DFT results

When lead molybdate [Cmcm, #63] is calculated with DFT (r2SCAN), the unit-cell volume (Z = 4) is 408.0 Å³.

When AlBNP [P3m1, #156] is calculated with PBE+SOC, the unit-cell volume is 46.49 Å³ and the number of formula units Z is 1.

We ran DFT-PBEsol on Ag5Ba2BiSSe5 [Cm, #8] and found that its unit-cell volume (28 atoms) is 689.1 Å³ and its volume per atom is 24.61 Å³.

We ran PBE+U on Ba2CrO6Re [I4/mmm, #139] and found that its unit-cell volume is 264.2 Å³, its number of formula units Z is 2 and its volume per atom is 13.21 Å³.

When PZO [Imma, #74] is calculated with hybrid DFT (HSE06), the unit-cell volume is 281.6 Å³ and the number of atoms in the cell is 20.

When LiMgO6SbTi [R3, #146] is calculated with DFT (r2SCAN), the unit-cell volume (hexagonal axes) is 320.1 Å³ and the number of formula units Z is 3.

When InGaN2 [I-42d] is calculated with GFN1-xTB (tight binding), the unit-cell volume is 236.9 Å³ and the number of formula units Z is 4.

When Mg2Ga2O3 [Pm] is calculated with DFT (r2SCAN), the unit-cell volume (77 atoms) is 882.4 Å³ and the volume per atom is 11.46 Å³.